Computed values

| Compound | Symmetry | Method | Bulk modulus [GPa] |
|---|---|---|---|
| Ca2Rh2Ge | C2/c | r²SCAN | 81 |
| MgNiAu2 | I-4m2 | r²SCAN | 137 |